{"compound": "Pb2GeSiO8", "space_group": "Pmmm", "method": "SevenNet-l3i5 (machine-learned potential)", "unit cell volume [Å³]": 139.6, "number of formula units Z": 1, "volume per atom [Å³]": 11.63}
{"compound": "CO2", "space_group": "P6222", "method": "r2SCAN meta-GGA", "unit cell volume [Å³]": 72.20, "number of atoms in the cell": 9}
{"compound": "Sn4S5Se3", "space_group": "Cm", "method": "GGA-PBEsol", "unit cell volume (24 atoms) [Å³]": 584.1, "volume per atom [Å³]": 24.34}
{"compound": "PtHfIrO6", "space_group": "Pmn21", "method": "r2SCAN+rVV10", "unit cell volume [Å³]": 805.7, "number of formula units Z": 8}
{"compound": "monoclinic rhodium tribromide", "space_group": "C2/m, no. 12", "method": "r2SCAN+D3(BJ)", "unit cell volume (Z = 4) [Å³]": 416.8}
{"compound": "Mg3NbAu4", "space_group": "P4/mmm", "method": "r2SCAN meta-GGA", "unit cell volume [Å³]": 139.2, "number of formula units Z": 1}
{"compound": "orthorhombic Mg₃RuPd₂InPb₂", "space_group": "Amm2, no. 38", "method": "HSE06 hybrid DFT", "unit cell volume (Z = 2) [Å³]": 347.8, "volume per atom [Å³]": 19.32}
{"compound": "10H-silicon carbide", "space_group": "P3m1, no. 156", "method": "GGA-PBEsol", "unit cell volume (20 atoms) [Å³]": 206.6}
{"compound": "Sc3GaO", "space_group": "Pm-3m", "method": "LAK", "unit cell volume [Å³]": 84.67, "number of atoms in the cell": 5, "volume per atom [Å³]": 16.93}
{"compound": "orthorhombic Cd₂SnGeAs₄", "space_group": "Ama2, no. 40", "method": "r2SCAN meta-GGA", "unit cell volume [Å³]": 871.8, "number of formula units Z": 4}
{"compound": "monoclinic NaLuZnWO₆", "space_group": "P2₁, no. 4", "method": "r2SCANh", "unit cell volume [Å³]": 224.8, "number of atoms in the cell": 20}
{"compound": "trigonal CdZn₂Se₃", "space_group": "P3m1, no. 156", "method": "MACE-MPA-0 (machine-learned potential)", "unit cell volume (Z = 2) [Å³]": 309.2}